[r²SCAN] TbTiVN₄ (P2₁2₁2₁) (remark: 4f moments left out): magnetic moment = 0.00 μB/formula unit
[GGA-PBEsol] Sn₃TaS₈ (P-3m1): net magnetic moment = 0.00 μB per formula unit
[r²SCAN] CaBi₂Ta₂O₉ (Fmm2): magnetic moment = 0.00 μB per formula unit
[vdW-DF-cx] BaCdS₂ (Cmc2₁): total magnetic moment = 0.00 μB/formula unit
[GGA-PBE] Co₃Zn₆Al₄ (P6₃/mmc): magnetic moment = 0.00 μB per formula unit
[r2SCANh] Ag₂RhCO₂F₆ (P-1): magnetic moment = 0.00 μB/formula unit
[r²SCAN] HfPd₂Cu (P4/mmm): net moment per formula unit = 0.00 μB
[GGA-PBE] cubic GaV₄Se₈: total magnetic moment = 5.00 μB per formula unit
[r²SCAN] Y3Ta2Si3 (P63/mcm) (remark: the magnetic order is undecided): magnetic moment = 0.35 μB/formula unit
[r²SCAN] Sr2Nb2O5 (Ibam) (remark: the magnetic order is undecided): net moment m per formula unit = 0.37 μB
[r²SCAN] CoAgPtNiAl4 (Pmmm) (remark: another spin order may be lower): net magnetic moment = 1.19 μB/formula unit
[GGA-PBEsol] ZrW₂CrC₄ (R3m) (remark: another spin order may be lower): net moment per formula unit = 1.30 μB
[r²SCAN] CsGdF₄ (Cmcm) (remark: the magnetic order is undecided): total magnetic moment = 0.00 μB/formula unit
[TPSS] SrSbFeMnO₆ (R3) (remark: another spin order may be lower): total spin moment per formula unit = 4.0 μB
[r²SCAN] awaruite (Ni₃Fe): net moment per formula unit = 5.22 μB
[r2SCAN+U+rVV10] CsMoReO₇ (Cmc2₁): net moment per formula unit = 0.00 μB
[GGA-PBE] zircon-type YCrO₄: magnetic moment per formula unit = 1.00 μB
[r²SCAN] Sr2CuO2(CO3) (P-421m): total magnetic moment per formula unit = 0.00 μB
[r²SCAN] Rb₂C₆I (P-3m1): total magnetic moment = 0.00 μB per formula unit
[HSEsol] KAu₃S₂ (P6₃mc): magnetic moment per formula unit = 0.00 μB
[r²SCAN] Y2Mn3S6 (C2/m): net magnetic moment = 0.00 μB/formula unit
[r2SCAN+U+rVV10] CsMn4Cl9 (I41/a): total spin moment = 0.00 μB/formula unit
[r2SCAN+rVV10] CsLaS₂ (R-3m): M_tot = 0.00 μB per formula unit
[r2SCAN+rVV10] CsZnBi (P6₃/mmc): magnetic moment = 0.00 μB per formula unit